When Ta3MoRu4Au4 (Imm2) is calculated with MACE-MPA-0 (machine-learned potential), the cell volume V (Z = 2) is 391.8 Å³.
When Al2As4Ca3 (C2/c, monoclinic) is calculated with r2SCAN+rVV10, the volume of the conventional unit cell is 859.0 Å³ and the number of atoms in the cell is 36.
When ClCsI2Sn (P4/mmm, tetragonal) is calculated with r²SCAN, the conventional cell volume is 218.7 Å³ and the number of atoms in the cell is 5.
We ran r²SCAN on K2O3PbSn (P21, monoclinic) and found that its unit cell volume (Z = 2) is 308.7 Å³.
We ran PET-OMat-S (machine-learned potential) on Cu2GaInTe4 (I-42m, tetragonal) and found that its cell volume is 474.1 Å³ and its number of formula units Z is 2.
When H3KSi (Pnma, orthorhombic) is calculated with r2SCAN+rVV10, the volume of the unit cell is 306.2 Å³ and the number of formula units Z is 4.
We ran PBE on IrSn4 (Ccce, orthorhombic) and found that its unit cell volume (20 atoms) is 477.6 Å³.
When Br6CsIrKRb (F-43m, cubic) is calculated with LAK, the unit-cell volume (40 atoms) is 1397 Å³.
We ran LDA on Mo3NbS8 (P-6m2, hexagonal) and found that its unit cell volume (Z = 1) is 205.1 Å³.
When Rb2Cs2Se3S3 (Cm) is calculated with PBE, the unit cell volume (20 atoms) is 726.7 Å³ and the volume per atom is 36.34 Å³.
When Cs4I6Mg (R-3c, rhombohedral) is calculated with r²SCAN, the conventional cell volume (hexagonal axes) is 3318 Å³ and the number of formula units Z is 6.
When Ti2WCu (Fm-3m) is calculated with EAM (force field), the unit cell volume is 256.4 Å³ and the number of atoms in the cell is 16.